First-principles data

[DFT (r2SCAN)] orthorhombic Ta3B4 (space group Immm): volume of the conventional unit cell = 144.2 Å³, number of formula units Z = 2, volume per atom = 10.30 Å³
[DFT (r2SCAN)] cubic YMgNi2 (space group Fm-3m): volume of the conventional unit cell (16 atoms) = 266.1 Å³
[DFT (LDA)] rhombohedral La2Ag4ZnPb (space group R-3m): volume of the conventional unit cell (hexagonal axes, 24 atoms) = 515.9 Å³, volume per atom = 21.49 Å³
[DFT (r2SCAN)] monoclinic Y6Rh2O (space group P21/c): volume of the conventional unit cell = 424.6 Å³, number of atoms in the cell = 18, volume per atom = 23.59 Å³
[PET-OMat-S (machine-learned potential)] monoclinic Si8GeCSn6 (space group Cm): volume of the conventional unit cell (32 atoms) = 776.7 Å³
[r2SCAN+rVV10] CdZnO2 (space group P3m1): volume of the conventional unit cell (4 atoms) = 55.03 Å³
[r2SCAN+rVV10] CuPt-ordered InAlP2 (space group R3m): volume of the conventional unit cell (hexagonal axes) = 274.2 Å³, number of formula units Z = 3
[DFT (r2SCAN)] triclinic CuAgCdGeSe2Te2 (space group P1): volume of the conventional unit cell = 219.2 Å³, number of formula units Z = 1
[SCAN+rVV10] trigonal Sn2ZnSb2 (space group P3m1): volume of the conventional unit cell (5 atoms) = 135.0 Å³, volume per atom = 26.99 Å³
[r2SCAN+U] Ca2NpVO6 (space group P21/c): volume of the conventional unit cell = 253.2 Å³, number of formula units Z = 2
[DFT (r2SCAN)] orthorhombic Mo3OsPt2 (space group Pmma): volume of the conventional unit cell (12 atoms) = 180.2 Å³
[DFT (PBEsol)] tetragonal ordered Zr2.5Ti1.5CoAg3 (space group I4mm): volume of the conventional unit cell (32 atoms) = 548.8 Å³
[r2SCAN+rVV10] ScTaO3(SO4) (space group P1): volume of the conventional unit cell (Z = 2) = 240.8 Å³, volume per atom = 12.04 Å³
[DFT (r2SCAN)] cubic Ca12Cu6Ga (space group Im-3): volume of the conventional unit cell (Z = 2) = 1065 Å³
[MACE-MPA-0+D3(BJ) (machine-learned potential)] tetragonal Rb2VF4 (space group I4/mmm): volume of the conventional unit cell (14 atoms) = 249.8 Å³
[vdW-DF3-opt2] tetragonal Nb8Ni3Pt (space group I4mm): volume of the conventional unit cell = 380.0 Å³, number of atoms in the cell = 24